compound, space group, theory, electronic heat capacity coefficient γ [mJ/(mol K²)]
HfNbP, #189, PBEsol+DMFT, 8.442